DFT results

| Compound | Space group | Functional | Cell volume [Å³] | Number of formula units Z |
|---|---|---|---|---|
| orthorhombic Co3NiSi8 | #47 | DFT (PBE) | 154.7 | 1 |